Computed values

crystal; space group; functional; remark; net magnetic moment [μB/formula unit]
Nd5 Pb2 Sn2; Cmce; DFT-r2SCAN; 4f moments left out; 0.00
B1 Fe6 Ga1 In1; P6̄; DFT (LDA); another spin order may be lower; 12.08
Co1 Sb1 Te2; Immm; r2SCAN+rVV10; -; 1.0
Al1 Bi2 Fe1 O6; C2/m; WC; "doubtful; other calculations of this phase find no net moment"; 2.50